Computed values

Within PBEsol, Tb<sub>3</sub>HO<sub>4</sub> (space group P-6m2) is found to have a cell volume of 212.3 Å³, a number of atoms in the cell of 16 and a volume per atom of 13.27 Å³.
Within r2SCAN, As2Te3 (space group R-3c) is found to have a cell volume (hexagonal axes) of 914.2 Å³ and a number of formula units Z of 6.
α-PdTi was studied in r2SCAN, where its cell volume (Z = 2) equals 61.75 Å³.
SnTeO<sub>4</sub> (space group Cmmm) was studied in MACE-MPA-0+D3(BJ) (machine-learned potential), where its cell volume (12 atoms) equals 162.7 Å³.
InPdPt<sub>2</sub>Mg<sub>4</sub> (space group R-3m) was studied in SOGGA11, where its cell volume (hexagonal axes, Z = 3) equals 419.1 Å³.
Within HSE06, ZnAl2B6 (space group P6/mmm) is found to have a cell volume (Z = 1) of 77.70 Å³.
FeSi-type RuSi was studied in PBEsol, where its cell volume (8 atoms) equals 103.2 Å³ and its volume per atom equals 12.90 Å³.
Within r2SCAN, AlSiS3 (space group P-31m) is found to have a cell volume (Z = 2) of 192.8 Å³.